With r2SCAN+rVV10, we obtain for Pd8TcSe15 [P1] a volume of the conventional unit cell (Z = 1) of 500.4 Å³.

Calculations on La2TiFeO6 [P4/mmm] with PET-OMat-S (machine-learned potential) yield a volume of the conventional unit cell (10 atoms) of 122.1 Å³.

Calculations on Cd$_2$Rb$_2$SnTe$_4$ [No. 12] with MS0 yield a volume of the conventional unit cell of 662.5 Å³ and a number of atoms in the cell of 18.

Calculations on CoHf$_4$Pd$_5$Sn$_4$ [No. 111] with PBEsol yield a volume of the conventional unit cell of 259.4 Å³ and a number of formula units Z of 1.

Calculations on H4FeO2Cl2 [C2/m] with PBEsol yield a volume of the conventional unit cell of 213.9 Å³ and a number of atoms in the cell of 18.

Calculations on InSbSe$_4$ [No. 2] with PBEsol yield a volume of the conventional unit cell (Z = 4) of 603.6 Å³.

With PBEsol, we obtain for Mg$_6$N$_7$Ti$_8$ [No. 164] a volume of the conventional unit cell (Z = 1) of 272.4 Å³ and a volume per atom of 12.97 Å³.

With r2SCAN, we obtain for LaOs [P63/mmc] a volume of the conventional unit cell of 104.6 Å³ and a number of formula units Z of 2.

With MACE-MPA-0 (machine-learned potential), we obtain for Li2PbO3 [Cmc21] a volume of the conventional unit cell (Z = 4) of 311.8 Å³.

With HSE06, we obtain for AlMgO$_4$Sc [No. 160] a volume of the conventional unit cell (hexagonal axes, 21 atoms) of 225.1 Å³ and a volume per atom of 10.72 Å³.

With r2SCAN, we obtain for B$_2$HfNb [No. 38] a volume of the conventional unit cell of 97.00 Å³ and a number of atoms in the cell of 8.

Calculations on VOF [Pmn21] with r2SCAN+U+rVV10 yield a volume of the conventional unit cell of 65.28 Å³ and a number of formula units Z of 2.